Ru (Fm-3m); DFT (PBE); unit cell volume: 55.42 Å³; number of atoms in the cell: 4
Y2As (Pnma); r2SCAN+rVV10; cell volume V: 310.1 Å³; number of atoms in the cell: 12
YSeO3F (P21/m); HSE06 hybrid DFT; cell volume (Z = 2): 201.3 Å³
Pd6Ge2Si (P-6, No. 174); DFT (PBEsol); unit-cell volume (Z = 1): 130.4 Å³
MnNbVO6 (Cm); r2SCAN+U; volume of the conventional unit cell (18 atoms): 215.3 Å³; volume per atom: 11.96 Å³
TiTlSbO6 (P312, No. 149); r2SCAN+rVV10; cell volume V (Z = 1): 109.3 Å³
Ge (germanium) (P42/mnm, No. 136); r2SCAN meta-GGA; unit cell volume: 311.6 Å³; number of atoms in the cell: 12
CaMg5La4 (P4/mmm); DFT (PBEsol); volume of the conventional unit cell: 300.0 Å³; number of formula units Z: 1
Al4GaScN6 (P3m1, No. 156); DFT (PBE); volume of the unit cell (12 atoms): 137.5 Å³
VHfSi (P4/nmm, No. 129); r2SCAN meta-GGA; unit cell volume: 94.92 Å³; number of formula units Z: 2
Cd3CaRb4Cl12 (Im-3m, No. 229); SevenNet-l3i5+D3(BJ) (machine-learned potential); cell volume V: 1160 Å³; number of atoms in the cell: 40; volume per atom: 29.01 Å³
C2N2O (Cmce); DFT-LDA; conventional cell volume (40 atoms): 617.9 Å³
FeCoCsO4 (Pna21, No. 33); HSE06 hybrid DFT; unit cell volume (28 atoms): 518.0 Å³; volume per atom: 18.50 Å³
In2Mn3Cl8 (R-3m, No. 166); r2SCAN+U+rVV10; volume of the unit cell (hexagonal axes, Z = 3): 1064 Å³
PtTeI2 (P21/m, No. 11); rev-vdW-DF2; volume of the unit cell: 268.5 Å³; number of atoms in the cell: 8
Sn3Ga3Ag2 (C222, No. 21); HSE06 hybrid DFT (remark: doubtful: it relaxed to a cell whose proportions differ from the given one's by over 8%); cell volume V: 346.7 Å³; number of formula units Z: 2
Ca5Sb3F (I4/mcm, No. 140); r2SCAN+rVV10; conventional cell volume (36 atoms): 985.3 Å³
PbAlF5 (P4/nmm); r2SCAN+rVV10; unit cell volume (Z = 2): 161.8 Å³
Bi2YLa5Te4 (C2, No. 5); HISS; volume of the conventional unit cell: 812.6 Å³; number of formula units Z: 2; volume per atom: 33.86 Å³
BaPd3Sn (Imma); r2SCAN meta-GGA; conventional cell volume (Z = 4): 481.0 Å³
CdSr2MoO5 (Immm); vdW-DF2; unit cell volume: 308.7 Å³; number of formula units Z: 2
AuPd (P-6m2); r2SCAN meta-GGA; cell volume V: 32.49 Å³; number of formula units Z: 1
Al2GaInO6 (Cm, No. 8); DFT (PBEsol); unit cell volume (20 atoms): 216.6 Å³
CuAuBa2P2 (P-6m2, No. 187); HISS; cell volume V: 147.4 Å³; number of formula units Z: 1; volume per atom: 24.57 Å³
TaCl3 (tantalum(III) chloride) (C2/m, No. 12); DFT (PBE); unit cell volume (Z = 4): 440.5 Å³
Sc5Al2N7 (R-3m); DFT (PBE); unit cell volume (hexagonal axes): 447.9 Å³; number of atoms in the cell: 42
ZnCdBe2Te4 (P3m1, No. 156); r2SCAN meta-GGA; unit cell volume: 216.9 Å³; number of formula units Z: 1; volume per atom: 27.11 Å³
SnBi2MgO6 (Cm, No. 8); PET-MAD-S 1.6 (machine-learned potential); conventional cell volume: 276.6 Å³; number of formula units Z: 2
L21 InAu2Zr; r2SCAN meta-GGA; cell volume: 310.3 Å³; number of atoms in the cell: 16
Ga2Mg2La (I4/mmm, No. 139); DFT (PBEsol); cell volume V: 223.3 Å³; number of atoms in the cell: 10
AlSr (Pm-3m, No. 221); TM; volume of the unit cell: 58.83 Å³; number of atoms in the cell: 2
Ca2Fe2O5 (dicalcium ferrite) (P4mm, No. 99); r2SCAN+U; cell volume V (9 atoms): 109.4 Å³